We ran DFT-r2SCAN on lithium hexafluorophosphate (R-3, rhombohedral) and found that its ion-clamped dielectric constant is 1.70. When CaSn2Ge2 (P-3m1) is calculated with DFT-PBE, the N(E) within ~0.2 eV of EF is 0.278 states/eV per atom.